compound; space group; method; result
BaSrSn₄; P2/m; DFT-r2SCAN; "elastic constant C11 48.2 GPa; elastic constant C12 23.9 GPa; elastic constant C13 23.9 GPa; elastic constant C22 76.6 GPa; elastic constant C23 25.5 GPa; elastic constant C33 76.2 GPa"
Pb₂Ti₃O₈; C2/m; DFT-HSE06; "calculated minimum vertical gap between the valence and conduction bands 3.00 eV; calculated band-gap energy (incl. SOC) 2.72 eV"
BaSrW₂O₈; I-4m2; DFT-r2SCAN; lowest zone-center optical phonon frequency (negative if imaginary) 47.92 1/cm
Ca2GaRuO6; P21/c; DFT-r2SCAN; "electron m* at 17° relative to the a–b plane normal 1.4 m₀; electron effective mass along b 3.0 m₀; me* at 17° from a 3.5 m₀"
K₃NaTc₂O₈; C2/m; r²SCAN shifted to the HSE06 gap; "refractive index at 589 nm for light polarized at 10° to a 0.38; refractive index for 589 nm light polarised parallel to the b-axis 1.58; refractive index at 11° from [001] at a wavelength of 589 nm 1.82"
NbVMn₂; P4/mmm; DFT-r2SCAN; "ε2^inter(0.5 eV) 39; ε2^inter(0.75 eV) 31; ε2^inter(1 eV) 24; ε2^inter(1.25 eV) 21; ε2^inter(1.5 eV) 17; ε2^inter(2 eV) 18"
C₆H₁₂K₂MnN₈O₁₆; P-1; r²SCAN+U+rVV10 and HSE06; "high-frequency dielectric constant 2.76; ionic permittivity 2.47; refraction index 1.66; optical birefringence 0.403; below-bandgap Fresnel reflectance 0.062; electronic polarizability volume 40.7 Å³ per formula unit"
Sr₃CoRhO₆; C2/c; r²SCAN+U; elastic constant C46 -9.7 GPa